Simulation summary

tetragonal TiAlN2(001) [rock salt (100)] deposited on olivine-type Ca2GeO4(101); r2SCAN+rVV10 with HSE06 band edges (remark: this method failed a lab check: a barrier's change between two metals on one substrate); barrier height Φ_Bn: 0.28 eV; barrier height Φ_Bp: 5.17 eV
bcc Ta(110) deposited on cubic GaN(110); r2SCAN+rVV10 with HSE06 band edges (remark: this method failed a lab check: a barrier's change between two metals on one substrate); barrier height Φ_Bn: 0.37 eV; barrier height Φ_Bp: 2.64 eV
Ca2La2O5/4H-SiC interface; r2SCAN with hybrid band edges (remark: a learned potential made the glass; this method failed a lab check: barrier for electrons); conduction-band edge of Ca2La2O5 above that of 4H-SiC: -0.136 eV
EuSi2 on Ge(110); r2SCAN with HSE06 band edges; barrier height Φ_Bn: 0.660 eV; barrier height Φ_Bp: -0.00751 eV
orthorhombic TiSi(110) deposited on cubic InP(110); r2SCAN+rVV10 with HSE06 band edges (remark: this method failed a lab check: a barrier's change between two metals on one substrate); barrier height Φ_Bn: 0.49 eV; barrier height Φ_Bp: 0.89 eV
cubic TiC(100) deposited on orthorhombic NdGaO3(001); r2SCAN+rVV10 with HSE06 band edges (remark: this method failed a lab check: a barrier's change between two metals on one substrate; 4f levels left out); barrier height Φ_Bn: 2.10 eV; barrier height Φ_Bp: 3.58 eV
Pm-3m TbHg(100) on Fd-3m ZnAl2O4(100); r2SCAN+rVV10 with HSE06 band edges (remark: this method failed a lab check: a barrier's change between two metals on one substrate; 4f levels left out); barrier height Φ_Bn: 2.24 eV; barrier height Φ_Bp: 3.80 eV
Fm-3m PrH2(111) on Cmcm AgCuS(100); r2SCAN+rVV10 with HSE06 band edges (remark: this method failed a lab check: a barrier's change between two metals on one substrate; 4f levels left out); barrier height Φ_Bn: 0.51 eV; barrier height Φ_Bp: 0.62 eV
VSi2/CdZnTe2(001) metal-semiconductor junction; r2SCAN with HSE06 band edges (remark: this method failed a lab check: a barrier's change between two contacts on one III–V crystal; this method failed a lab check: a barrier's change between two nitrides or other such compounds on Si or Ge); barrier height Φ_Bn: 0.86 eV
TaSi2/GaP(001) metal-semiconductor junction; r2SCAN with HSE06 band edges (remark: this method failed a lab check: a barrier's change between two contacts on one III–V crystal; this method failed a lab check: a barrier's change between two nitrides or other such compounds on Si or Ge); barrier height Φ_Bn: 1.32 eV; barrier height Φ_Bp: 0.91 eV
Mo3Si on CdZnTe2(001); r2SCAN with HSE06 band edges (remark: this method failed a lab check: a barrier's change between two contacts on one III–V crystal; this method failed a lab check: a barrier's change between two nitrides or other such compounds on Si or Ge); barrier height Φ_Bn: 0.934 eV; barrier height Φ_Bp: 0.542 eV
α-V2C(110) deposited on cubic SrS(100); r2SCAN+rVV10 with HSE06 band edges (remark: this method failed a lab check: a barrier's change between two metals on one substrate); barrier height Φ_Bn: 0.605 eV; barrier height Φ_Bp: 2.81 eV